{"formula": "Ca3ZrTa3N8", "sg": "R-3m", "xc": "r²SCAN", "V/N [A^3/atom]": 12.9}
{"formula": "BaH2", "sg": "P63/mmc", "xc": "r2SCAN shifted to the HSE06 gap", "long-wavelength refractive index": 2.07, "high-frequency dielectric constant": 4.29, "n(589 nm)": 2.17, "long-wavelength Δn": 0.079, "Δn(589 nm)": 0.099, "Abbe number": 14}
{"formula": "Ni₂Pd₂Au", "sg": "I4/mmm", "case": "double counting: fixed, kelvin: 600", "xc": "PBEsol+DMFT at 600 K with a fixed double counting, paramagnetic", "DMFT bandgap Eg in the PM phase [eV]": 0.0, "DMFT long-time local moment along one axis in the paramagnetic state, maximum over sites [μB]": 0.64, "largest instantaneous local magnetic moment along one axis from DMFT [μB]": 1.05}
{"formula": "Mg₂NiAu₄", "sg": "I4/mmm", "xc": "r²SCAN", "real part of the dielectric function at 633 nm": -11, "imaginary permittivity ε″ at 633 nm": 27}
{"formula": "VTe₃", "sg": "Cmcm", "xc": "r2SCAN+rVV10", "vanadium electric field gradient (Vzz) [×10²¹ V/m²]": 2.54, "asymmetry parameter η of the V EFG tensor": 0.32, "magnitude of CQ(V) [MHz]": 3.20, "highest-frequency V NQR line [MHz]": 0.678}
{"formula": "SrAg₂GaGe", "sg": "I4mm", "xc": "MACE-MPA-0 (machine-learned potential)", "remark": "without LO-TO splitting", "highest phonon wavenumber at q = 0 (without LO–TO splitting) [cm⁻¹]": 173}
{"formula": "rhombohedral ScCuO₂", "case": "ε_[11̄00] = -0.8%, uniaxial", "xc": "rVV10", "E_strain [meV per atom]": 0.541, "σ_uniaxial (tensile > 0) [GPa]": -1.384}
{"formula": "Hf₂ZrAu₄Sn₄", "sg": "I4̄2m", "xc": "r²SCAN", "mh* (ab plane) [m₀]": 0.30}
{"formula": "Cu₂CdO₄", "sg": "I4₁/amd", "xc": "r2SCAN + SOC", "remark": "The undoped crystal's own electrons and holes change the coefficient by 10 μV/K or more up to 10¹⁹ per cm³ at 600 K and up to 10²⁰ at 900 K, and the second set's often at heavier doping and lower temperature too. Those values, of which some even have their sign reversed, hang on the gap, and on giving electrons and holes the same relaxation time. r2SCAN usually makes a gap too narrow. HSE06 gives these bands a gap of 2.40 eV", "undoped electrical conductivity over relaxation time along the a axis at 600 K [×10¹⁸ per Ω m s]": 0.016, "undoped electrical conductivity over relaxation time along the a axis at 900 K [×10¹⁸ per Ω m s]": 0.37, "undoped conductivity σ along lattice vector c divided by scattering time τ at 600 K [×10¹⁸ per Ω m s]": 0.0038, "undoped conductivity σ along lattice vector c divided by scattering time τ at 900 K [×10¹⁸ per Ω m s]": 0.078}
{"formula": "Ge2In2S5", "sg": "P-3m1", "xc": "rVV10", "density of states N(E) averaged over approximately EF ± 0.2 eV [states/eV per atom]": 0.221, "shear modulus (VRH average) [GPa]": 18.74, "polycrystalline Young's modulus (Hill) [GPa]": 48.68, "elastic stiffness constant C11 [GPa]": 94.51, "elastic stiffness constant C12 [GPa]": 40.01, "elastic stiffness constant C13 [GPa]": 23.35}
{"formula": "C₄H₆Cl₁₀Ge₄", "sg": "P1̄", "case": "ε_[010] = +1%, uniaxial", "xc": "HSE06+D3", "V/N [A^3/atom]": 20.7}
{"formula": "Al7S10", "sg": "R32", "xc": "r²SCAN", "bulk modulus [GPa]": 26}